DFT results

Q: What does r2SCAN give for Ti$_3$RhPt$_2$ in P4/mmm?
A: The normalized volume derivative of the magnetic moment, (V/M)(dM/dV) is 0.87 and the bulk modulus −V(∂P/∂V) is 206 GPa.

Q: What does r2SCAN+rVV10 give for La$_6$OsCl$_{10}$ in P-1?
A: The mean Bader charge on lanthanum atoms is 1.71 e, the mean Bader charge on osmium atoms is -2.46 e and the mean Bader charge on chlorine atoms is -0.78 e.

Q: What does r2SCAN give for La$_8$CoSn$_2$ in C2/m?
A: The mean Bader charge on lanthanum atoms is 0.69 e, the mean Bader charge on cobalt atoms is -1.75 e and the mean Bader charge on tin atoms is -1.89 e.

Task: estimate the HSE06 result for the (100) face of TaNiGa in F-43m (Ni-terminated, with TaGa beneath, from the bulk band edges).
Answer: surface electron affinity (EA) 4.35 eV

Q: What does r2SCAN+U give for FeAlTeO6 in P-31c?
A: The electron occupation of the 3d subshell per iron atom is 5.6, the iron 3d band centre (filled states only, valence band top at zero) is -5.98 eV, the electron occupation of the 3p subshell per aluminum atom is 0.6, the aluminum 3p band centre (filled states only, valence band top at zero) is -3.96 eV, the electron occupation of the 5s subshell per tellurium atom is 0.7 and the tellurium 5s band centre (filled states only, valence band top at zero) is -9.59 eV.

Q: What does r2SCAN+rVV10 give for LiTi$_4$Ru$_6$SnSb$_3$ in R3m?
A: The mean atomic volume is 15.9 Å³ per atom.

Task: estimate the r2SCAN result for Ir$_2$NbGa in I4/mmm.
Answer: Ga quadrupolar coupling magnitude 13.0 MHz and highest zero-field quadrupole resonance frequency of the Ga nuclei 6.51 MHz

Q: What does r2SCAN+rVV10 shifted to the HSE06 gap give for C$_{14}$H$_{10}$O$_2$ in P-1?
A: The refractive index at 589 nm in a direction 50° from the a axis is 1.53, the refractive index n for 589 nm light polarised at 40° to the c axis is 2.11 and the principal refractive index at 589 nm (36° from b) is 2.21.

Q: What does r2SCAN give for the (010) face of Be$_3$AlAsTe$_3$ in Pmn2$_1$?
A: The surface energy per unit area is 0.28 J m⁻².

Q: What does HSE06+D3 give for HgCd(SH)SCl in P2$_1$/m?
A: The mean atomic volume is 22.5 Å³ per atom.

Q: What does r2SCAN give for Sr$_3$Lu$_4$O$_9$ in R3?
A: The magnetic moment per atom is 0.00 μB/atom.

Q: What does PBEsol give for Ti$_3$GeN$_2$ in P6$_3$/mmc?
A: The calculated electronic band gap is 0.00 eV.

Task: estimate the r2SCAN+U shifted to the HSE06 gap result for NaBi$_2$MnO$_6$ in R3.
Answer: n(0) 2.63, clamped-ion dielectric permittivity ε(∞) 6.91, refractive index at 589 nm 2.74, birefringence Δn at long wavelengths 0.148, birefringence Δn at 589 nm 0.393 and direct absorption onset at α = 1 μm⁻¹ 1.44 eV

Q: What does r2SCAN give for strontium metasilicate (SrSiO$_3$) in P-1?
A: The average linear coefficient of thermal expansion (CTE) at 100 K is 4.5 10⁻⁶/K, the average linear coefficient of thermal expansion (CTE) at 200 K is 7.2 10⁻⁶/K, the average linear coefficient of thermal expansion (CTE) at 300 K is 8.3 10⁻⁶/K, the average linear coefficient of thermal expansion (CTE) at 400 K is 8.9 10⁻⁶/K, the average linear coefficient of thermal expansion (CTE) at 500 K is 9.2 10⁻⁶/K and the average linear coefficient of thermal expansion (CTE) at 700 K is 9.6 10⁻⁶/K.

Q: What does r2SCAN give for YMg$_3$Cu in Cmmm?
A: The real part of the dielectric function at 633 nm is -14 and the absorptive part ε$_2$ of the complex permittivity for 633 nm light is 16.

Q: What does r2SCAN+U give for dibarium ferrite (Ba$_2$Fe$_2$O$_5$) in Imma?
A: The phonon free energy at 50 K is 51 meV per atom, the phonon free energy at 100 K is 49 meV per atom, the phonon free energy at 200 K is 36 meV per atom, the phonon free energy at 298 K is 15 meV per atom, the phonon free energy at 600 K is -90 meV per atom and the phonon free energy at 1000 K is -287 meV per atom.

Q: What does r2SCAN+U shifted to the HSE06 gap give for Sr$_4$MnRe$_2$O$_{12}$ in R-3m?
A: The n$_o$(589 nm) is 1.92 and the refractive index at 589 nm for light polarized along c is 2.38.

Task: estimate the HSE06 with spin–orbit coupling result for the Hg$_{0.625}$Zn$_{0.375}$S$_{0.8125}$Te$_{0.1875}$/Zn$_{0.0625}$Cd$_{0.5}$Mg$_{0.4375}$S$_{0.625}$Se$_{0.375}$ heterojunction grown on Zn$_{0.0625}$Cd$_{0.9375}$S(001).
Answer: conduction band offset ΔE$_c$ (positive if lower in Hg$_{0.625}$Zn$_{0.375}$S$_{0.8125}$Te$_{0.1875}$) 0.951 eV, valence band offset ΔE$_v$ (positive if lower in Zn$_{0.0625}$Cd$_{0.5}$Mg$_{0.4375}$S$_{0.625}$Se$_{0.375}$) 0.837 eV, calculated band gap of Hg$_{0.625}$Zn$_{0.375}$S$_{0.8125}$Te$_{0.1875}$ 0.883 eV and calculated band gap of Zn$_{0.0625}$Cd$_{0.5}$Mg$_{0.4375}$S$_{0.625}$Se$_{0.375}$ 2.67 eV

Q: What does r2SCAN give for Sr$_3$RuO$_6$ in R-3?
A: The resistivity–mean free path product along the worst axis is 151 ×10⁻¹⁶ Ω m² and the spin polarisation of the current is 100 %.

Task: estimate the HSE06 result for SrFeOsO6 in P312 (remark: doubtful: it includes the strain energy of another functional's geometry).
Answer: mixing energy relative to SrOs$_2$O$_6$ and SrFe$_2$O$_6$ in the P-31m structure -102.0 meV per atom

Task: estimate the r2SCAN with spin–orbit coupling result for holes in zirconium molybdate (ZrMo$_2$O$_8$) in C2/m.
Answer: Seebeck coefficient at 900 K and a carrier concentration of 1e+18 cm⁻³ 830 uV/K, Seebeck coefficient at 900 K and a carrier concentration of 1e+19 cm⁻³ 632 uV/K, Seebeck coefficient at 900 K and a carrier concentration of 1e+20 cm⁻³ 434 uV/K and Seebeck coefficient at 900 K and a carrier concentration of 1e+21 cm⁻³ 240 uV/K

Q: What does r2SCAN give for CoIr$_7$ in Fm-3m?
A: The bulk elastic modulus is 349 GPa.

Q: What does PET-OMat-S (machine-learned potential) give for RuCuAl$_2$ in R3m?
A: The E$_f$ is -0.27 eV per atom.

Task: estimate the r2SCAN+rVV10 result for CsKSiTe2Se in C2/m.
Answer: energy above hull (E$_{hull}$) 31 meV per atom, atomization energy per atom 3.28 eV per atom, density ρ 3.85 g/cc and formation energy per atom including spin-orbit coupling -0.902 eV per atom